First-principles data

## ZrAs (space group Fm-3m)
r2SCAN+D3(BJ)-ATM results
conventional cell volume: 161.1 Å³
number of atoms in the cell: 8

## In2Ga2NSb3 (space group Pmm2)
HSE06 hybrid DFT results
cell volume: 209.4 Å³
number of formula units Z: 1

## C14 TaMn2
r2SCAN meta-GGA results
volume of the unit cell (Z = 4): 170.9 Å³

## BaSrAuSb (space group F-43m)
r2SCAN+rVV10 results
volume of the conventional unit cell (Z = 4): 517.4 Å³
volume per atom: 32.34 Å³

## ScHfTaO6 (space group P4_2nm)
r2SCAN meta-GGA results
conventional cell volume: 217.4 Å³
number of atoms in the cell: 18

## ZrTaSb (space group I4/mmm)
r2SCAN meta-GGA results
volume of the conventional unit cell: 252.8 Å³
number of atoms in the cell: 12
volume per atom: 21.07 Å³

## CsHSO4 (space group P1)
r2SCAN meta-GGA results
volume of the conventional unit cell: 120.2 Å³
number of atoms in the cell: 7

## Ti2Sn2S7Se (space group P3m1)
rVV10 results
cell volume: 265.6 Å³
number of formula units Z: 1
volume per atom: 22.14 Å³

## Cd5S2Se3 (space group C2/m)
DFT (PBEsol) results
unit cell volume: 426.8 Å³
number of formula units Z: 2

## BiInSe3 (space group P21/m)
DFT (PBEsol) results
cell volume V: 278.1 Å³
number of formula units Z: 2
volume per atom: 27.81 Å³

## Hf6Fe5Ni (space group Immm)
DFT (PBEsol) results
volume of the conventional unit cell: 359.4 Å³
number of formula units Z: 2

## Ba2Sc2AsP (space group Imma)
MACE-MPA-0 (machine-learned potential) results
unit cell volume: 797.8 Å³
number of formula units Z: 4

## MnCoSi (space group Pnma)
DFT (PBEsol) results
remark: doubtful
conventional cell volume: 138.8 Å³
number of atoms in the cell: 12

## Pt3Cu (space group I4/mmm)
DFT (PBEsol) results
unit cell volume: 113.7 Å³
number of formula units Z: 2

## Ba2SrMg (space group F-43m)
r2SCAN meta-GGA results
unit-cell volume: 749.7 Å³
number of formula units Z: 4
volume per atom: 46.85 Å³

## CuBiSF2 (space group Cmcm)
PET-MAD-S 1.6 (machine-learned potential) results
volume of the conventional unit cell: 350.7 Å³
number of formula units Z: 4